Computed values

[r2SCAN] platinum palladium silver boride (PtPdAgB) (R3m, #160), neutral Pd_Ag center, cell size N_atoms = 28: average outward breathing displacement of the defect's nearest neighbours = -0.022 Å, maximum atomic displacement in the host lattice = 0.057 Å
[r2SCAN] Pb8 Se3 Te5 (Pmm2, #25), neutral Va_Pb center (site 1 of 6), cell size N_atoms = 32: average outward breathing displacement of the defect's nearest neighbours = 0.081 Å, maximum atomic displacement in the host lattice = 0.211 Å
[r2SCAN] C4 Hg1 Mn1 N4 S4 (P1, #1), neutral Va_N center, cell size N_atoms = 28: average outward breathing displacement of the defect's nearest neighbours = -1.064 Å, maximum atomic displacement in the host lattice = 1.108 Å
[r2SCAN] In9SnBi2 (P4/mmm), neutral In vacancy (site 2 of 4), 24-atom cell: average outward breathing displacement of the defect's nearest neighbours = -0.092 Å, maximum atomic displacement in the host lattice = 0.196 Å
[r2SCAN] gallium aluminum phosphide (GaAlP2) (C2, #5), neutral P_Ga center (site 1 of 4), cell size N_atoms = 32: average outward breathing displacement of the defect's nearest neighbours = 0.026 Å, maximum atomic displacement in the host lattice = 0.048 Å
[r2SCAN] intermetallic Hf4CuZn3 (P4/mmm, #123), neutral Va_Zn center (site 2 of 2), cell size N_atoms = 32: average outward breathing displacement of the defect's nearest neighbours = -0.076 Å, maximum atomic displacement in the host lattice = 0.125 Å
[r2SCAN] intermetallic Ba2AgCu (R3m, #160), neutral Va_Ba center (site 1 of 2), cell size N_atoms = 28: average outward breathing displacement of the defect's nearest neighbours = 0.016 Å, maximum atomic displacement in the host lattice = 0.074 Å
[r2SCAN] HfPd14Ag (P4/mmm), neutral Pd vacancy (site 5 of 5), 32-atom cell: average outward breathing displacement of the defect's nearest neighbours = -0.043 Å, maximum atomic displacement in the host lattice = 0.075 Å
[r2SCAN] Al3 As1 Ga1 Sb3 (R3m, #160), neutral Al_As center, cell size N_atoms = 32: average outward breathing displacement of the defect's nearest neighbours = 0.062 Å, maximum atomic displacement in the host lattice = 0.092 Å
[r2SCAN] As2 Ga7 In1 P6 (Cm, #8), neutral P_As center (site 2 of 2), cell size N_atoms = 32: average outward breathing displacement of the defect's nearest neighbours = -0.054 Å, maximum atomic displacement in the host lattice = 0.065 Å
[r2SCAN] intermetallic RhNiAuIn (F-43m, #216), neutral Va_Ni center, cell size N_atoms = 32: average outward breathing displacement of the defect's nearest neighbours = -0.054 Å, maximum atomic displacement in the host lattice = 0.074 Å
[r2SCAN] tetraberyllium boride (P4/nmm, #129), neutral B_Be center (11-fold site), cell size N_atoms = 40: average outward breathing displacement of the defect's nearest neighbours = -0.031 Å, maximum atomic displacement in the host lattice = 0.076 Å